Computed values

delta′-LiAl3 (space group Pm-3m) / rVV10 / conventional cell volume 64.80 Å³ / number of atoms in the cell 4